Within rev-vdW-DF2, SiP in No. 166 is found to have a unit-cell volume (hexagonal axes, 12 atoms) of 245.0 Å³.